| compound | symmetry | method | result |
|---|---|---|---|
| PrZn3 intermetallic | Pnma, #62 | r2SCAN | median phonon energy weighted by contribution to the resistivity at 77 K 8.8 meV |
| orthorhombic IrF6 | - | r2SCAN+rVV10 | energy separation to the next valence band of the same spin 0.00 eV |